Calculated properties

a learned potential, harmonic, at constant volume, on a structure that the potential relaxed and DFT didn't predicts that orthorhombic MgRuGe (space group No. 62) (element: Ge) has a harmonic heat capacity at 298 K by a learned potential of 69.3 J/(mol K). a learned potential, harmonic, at constant volume, on a structure that the potential relaxed and DFT didn't predicts that tetragonal TiTcRuSb (space group No. 129) (element: Sb) has a harmonic heat capacity at 298 K by a learned potential of 92.0 J/(mol K). a learned potential, harmonic, at constant volume, on a structure that the potential relaxed and DFT didn't predicts that rhombohedral GdIrBe2H2 (space group No. 166) (element: H) has a harmonic heat capacity at 298 K by a learned potential of 93.0 J/(mol K). a learned potential, harmonic, at constant volume, on a structure that the potential relaxed and DFT didn't gives tetragonal ZrTa4H5 (space group No. 119) (element: H) a harmonic heat capacity at 298 K by a learned potential of 130 J/(mol K).